Calculated properties

LaCoH3 (space group Pm-3m) / DFT-r2SCAN / density ρ 6.66 g/cm^3 / cohesive energy 3.53 eV per atom / DOS at the Fermi level 0.395 per eV per atom
cesium barium bismuth iodide (Cs2Ba2BiI3) (space group R-3m) / r2SCAN+rVV10 / density ρ 4.63 g/cm^3 / energy relative to the most stable decomposition products 25 meV atom⁻¹ / cohesive energy 3.28 eV per atom
AsRb2Te3 (space group P-1) / r2SCAN+rVV10 / density ρ 4.38 g/cm^3 / cohesive energy 2.69 eV per atom
thallium bismuth manganese chloride (Tl3Bi2Mn2Cl13) (space group P1) / DFT-r2SCAN / density ρ 3.96 g/cm^3 / energy relative to the most stable decomposition products 32 meV atom⁻¹ / cohesive energy 3.01 eV per atom
erbium palladium phosphide (Er3Pd7P4) (space group C2/m) / DFT-r2SCAN / density ρ 9.96 g/cm^3 / energy relative to the most stable decomposition products 7 meV atom⁻¹ / DOS at the Fermi level 0.55 per eV per atom
silver tantalate (space group Cc) / DFT-r2SCAN / density ρ 7.71 g/cm^3 / energy relative to the most stable decomposition products 52 meV atom⁻¹ / cohesive energy 6.05 eV per atom; vs expt.: AgTaO3 (perovskite type): density 9.244 g/cm³ (X-ray cell volume)
TiTc2Ga intermetallic (space group Fm-3m) / DFT (LDA) / density ρ 9.43 g/cm^3 / DOS at the Fermi level 1.05 per eV per atom
lead magnesium iodide (PbMgI4) (space group P2/m) / r2SCAN+rVV10 / density ρ 5.31 g/cm^3 / energy relative to the most stable decomposition products 19 meV atom⁻¹ / cohesive energy 2.75 eV per atom
potassium fluoride (KF2) (space group I4/mmm) / r2SCAN+rVV10 / density ρ 2.54 g/cm^3 / energy relative to the most stable decomposition products 31 meV atom⁻¹ / cohesive energy 2.96 eV per atom
half-Heusler PdSbTi / DFT-r2SCAN / density ρ 7.60 g/cm^3 / energy relative to the most stable decomposition products 79 meV atom⁻¹ / cohesive energy 4.34 eV per atom / DOS at the Fermi level 0.74 per eV per atom
B2MnO6Si (space group R-3) / r2SCAN+U / density ρ 3.84 g/cm^3 / energy relative to the most stable decomposition products 59 meV atom⁻¹
vanadyl molybdate (space group P4/n) / r2SCAN+U / density ρ 4.10 g/cm^3 / energy relative to the most stable decomposition products 35 meV atom⁻¹
CsGeS5Ta (space group P1) / r2SCAN+rVV10 / density ρ 4.38 g/cm^3 / energy relative to the most stable decomposition products -24 meV atom⁻¹ / cohesive energy 4.60 eV per atom; vs expt.: CsGeS5Ta (triclinic, P-1): density 4.363 g/cm³ (calculated from X-ray cell)
CrNbF6 (space group I4/mmm) / r2SCAN+U / density ρ 3.13 g/cm^3 / energy relative to the most stable decomposition products 41 meV atom⁻¹
copper manganese oxide (Cu4Mn3O8) (space group P2/m) / DFT-PBEsol / density ρ 5.16 g/cm^3 / DOS at the Fermi level 0.49 per eV per atom
sodium technetium iodide (Na2TcI6) (space group C2/m) / r2SCAN+rVV10 / density ρ 4.62 g/cm^3 / energy relative to the most stable decomposition products 71 meV atom⁻¹ / cohesive energy 2.66 eV per atom
vanadium tetrafluoride (space group Cmce) / r2SCAN+U+rVV10 / density ρ 3.54 g/cm^3 / energy relative to the most stable decomposition products -36 meV atom⁻¹; vs expt.: VF4 (hexagonal): density 3150 kg/m³, or 3.15 g/cm³
BMgO4Sb (space group Pnma) / DFT-HSE06 / density ρ 3.98 g/cm^3
FeO6Sb2 (space group P-31m) / r2SCAN+U / density ρ 6.13 g/cm^3 / energy relative to the most stable decomposition products 68 meV atom⁻¹
iron chromium oxide (Fe2Cr3O8) (space group P63mc) / r2SCAN+U / density ρ 4.87 g/cm^3 / energy relative to the most stable decomposition products 16 meV atom⁻¹
thallium yttrium telluride (TlYTe2) (space group R-3m) / r2SCAN+rVV10 / density ρ 6.68 g/cm^3 / energy relative to the most stable decomposition products -53 meV atom⁻¹ / cohesive energy 4.17 eV per atom; vs expt.: density 6.49 g/cm³ (α-NaFeO2 type, X-ray density)
rock salt lanthanum nitride / r2SCAN+rVV10 / density ρ 6.86 g/cm^3 / cohesive energy 6.10 eV per atom; vs expt.: density 6.85 g/cm³, cohesive energy 289 kcal/mol (six-coordinate structure)
rubidium potassium gallium hydride (RbKGa2H4) (space group Amm2) / DFT-r2SCAN / density ρ 2.92 g/cm^3 / energy relative to the most stable decomposition products 6 meV atom⁻¹ / cohesive energy 2.38 eV per atom
bismuth copper palladium oxide (BiCuPdO4) (space group C2/c) / r2SCAN+rVV10 / density ρ 8.86 g/cm^3 / cohesive energy 4.18 eV per atom / DOS at the Fermi level 0.284 per eV per atom
potassium gold bromide (KAuBr3) (space group C2/m) / DFT-r2SCAN / density ρ 4.80 g/cm^3 / energy relative to the most stable decomposition products 8 meV atom⁻¹ / cohesive energy 2.61 eV per atom
thallium perrhenate (space group Pnma) / DFT-r2SCAN / density ρ 6.82 g/cm^3 / energy relative to the most stable decomposition products 22 meV atom⁻¹ / cohesive energy 5.14 eV per atom; vs expt.: TlReO4 (phase not stated): density 6.89 g/cm³
I2La2Sb (space group P-3m1) / r2SCAN+rVV10 / density ρ 5.52 g/cm^3 / energy relative to the most stable decomposition products -31 meV atom⁻¹ / cohesive energy 4.48 eV per atom / DOS at the Fermi level 0.36 per eV per atom
MgBi intermetallic (space group P-3m1) / DFT-r2SCAN / density ρ 6.17 g/cm^3 / cohesive energy 2.18 eV per atom / DOS at the Fermi level 0.18 per eV per atom
CrO9SU (space group P-1) / r2SCAN+rVV10 / density ρ 4.41 g/cm^3 / energy relative to the most stable decomposition products 44 meV atom⁻¹ / cohesive energy 5.32 eV per atom
yttrium copper oxide (YCuO3) (space group R-3c) / DFT-r2SCAN / density ρ 6.26 g/cm^3 / energy relative to the most stable decomposition products 72 meV atom⁻¹ / cohesive energy 5.54 eV per atom
KAg2MoF6 (space group Fm-3m) / r2SCAN+U / density ρ 4.45 g/cm^3 / energy relative to the most stable decomposition products 281 meV atom⁻¹ / DOS at the Fermi level 0.16 per eV per atom
FeRhIr intermetallic (space group P4/mmm) / DFT-r2SCAN / density ρ 14.46 g/cm^3 / energy relative to the most stable decomposition products 63 meV atom⁻¹ / cohesive energy 5.84 eV per atom / DOS at the Fermi level 0.67 per eV per atom